We ran DFT (r2SCAN) on ThSc2 (R-3m, no. 166) and found that its ρ_calc is 6.58 g/cm³, its formation energy ΔE_cp relative to the most competing phases is 31 meV per atom, its E_coh per atom is 4.63 eV/atom and its Fermi-level density of states is 1.34 per eV per atom.
When Y5Sb3(10-11) (P63/mcm, no. 193) (terminated by a half-occupied layer of Y over Sb) is calculated with r²SCAN+rVV10, the electron work function is 3.11 eV.
When the hydrogen interstitial (H_i) in LiBaAs (P-6m2, no. 187) (in the growth regime where the defect forms most readily) is calculated with r²SCAN+rVV10 with HSE06 band edges, the E_form (E_F at midgap) is 0.27 eV.
We ran r²SCAN+rVV10 on Sc3Bi2Te (Fddd, no. 70) and found that its (ρλ)_max (worst transport axis) is 27.4 ×10⁻¹⁶ Ω m².